formula, symmetry, system, method, remark, result
MnCrNb₂, "Fm-3m, cubic", -1% strain applied along the [001] axis, r2SCAN, -, lowest optical-branch frequency at the BZ center (negative for an imaginary mode) 234.9 cm^-1
TiPt8, I4/mmm, "Pt migration by the vacancy mechanism, path: the easiest that leads in all three directions", r2SCAN on a learned potential's paths, -, migration energy for three-dimensional diffusion 1.53 eV
ZnHgS₂, "Pmn2₁, orthorhombic", point defect Sᵢ, r2SCAN with HSE06 band edges, -, (2+/+) charge transition level above the VBM 0.37 eV; (2+/+) charge transition level below the CBM 1.12 eV; (+/0) charge transition level above the VBM 0.46 eV; (+/0) charge transition level below the CBM 1.03 eV
Y2OS2, P21/c, "F on S's site, site 4e at 0.18 0.63 0.58, in the growth that favours it most", r2SCAN with HSE06 band edges, -, E_form at the VBM (q = +1) -1.78 eV; E_form at the VBM (q = 0) 1.70 eV
211 MAX phase AlCr₂C, -, "point defect V_Al×, μ_Al at the Al-rich limit", r2SCAN, -, energy of formation 2.7 eV
HfTb₂S₅, "Pnma, orthorhombic", -, r2SCAN, -, electron DOS mass m_de 0.69 m0; electron effective density of states (Nc) at 300 K 1.5e+19 per cm³; energy difference between the first and second conduction bands 0.42 eV; m_h 0.70 m0; DOS effective mass m*_DOS (holes) 0.67 m0; effective density of states in the valence band at 300 K 1.4e+19 per cm³
Fm-3m TiN(100) on P-3m1 MgO2H2(0001), -, -, r2SCAN+rVV10, this method failed a lab check: work of separation, W_sep 0.623 J/m2
CoSmSi₂ (110), "Cmcm, orthorhombic", "top layer Sm, then Si", r2SCAN, -, work function Φ 3.2 eV
URa₂O₄, "Pbam, orthorhombic", -, HSE06, -, maximum magnitude of the atomic-sphere moment μ(U) 1.63 μ_B
C₁₅H₁₀BBrF₂N₂, "P-1, triclinic", -, HSE06, -, computed E_g (direct) 2.27 eV; computed E_g (with SOC) 2.27 eV
Ti₂Yb₂O₇, "Fd-3m, cubic", -, MS2, -, E_form -3.3 eV per atom
Zn₃Cu₆As₄S₁₂, "R3, rhombohedral", point defect Co_Zn, r2SCAN with HSE06 band edges, further charges may be stable, (0/−) charge transition level above the VBM 0.98 eV; (0/−) charge transition level below the CBM 0.66 eV
CoY₂Si₃, "Fmmm, orthorhombic", -, r2SCAN, -, intraband plasma frequency 1.98 eV; Fermi velocity v_F (rms) 2.77 ×10⁵ m/s; λ × ρ_0 38.1 ×10⁻¹⁶ Ω m²; smallest principal plasma frequency 1.71 eV; largest principal value of ω_p 2.25 eV; resistivity–mean free path product along the best axis 33.0 ×10⁻¹⁶ Ω m²
ferroelectric TaLiO₃, "R3c, rhombohedral", under +1.12% shear between [0001] and [11-20], SevenNet-l3i5 (machine-learned potential), -, elastic strain energy 0.290 meV atom⁻¹; stress in shear 0.758 GPa
ZnSnF4, C2/c, -, r2SCAN, -, electron effective mass at 4° from the c axis 0.80 m0; CB effective mass m_e* at 4° from the a* direction 0.90 m0; electron m* (∥ b) 4.7 m0
Cu2HgSiSeS3, Cm, -, r2SCAN with spin–orbit coupling, "The undoped crystal's own electrons and holes change the coefficient by 10 μV/K or more up to 10¹⁸ per cm³ at 600 K and up to 10¹⁹ at 900 K, and the second set's often at heavier doping and lower temperature too. Those values, of which some even have their sign reversed, hang on the gap, and on giving electrons and holes the same relaxation time. r2SCAN usually makes a gap too narrow. HSE06 gives these bands a gap of 1.39 eV", intrinsic conductivity normalised by the relaxation time τ at 300 K 2.2e-05 ×10¹⁸ per Ω m s; intrinsic conductivity normalised by the relaxation time τ at 600 K 0.022 ×10¹⁸ per Ω m s; intrinsic conductivity normalised by the relaxation time τ at 900 K 0.28 ×10¹⁸ per Ω m s